Computed values

When CsGeF3 (R3m) is calculated with a switching path (energies and Berry phases in r²SCAN), the ideal switching field is 62.9 MV/cm.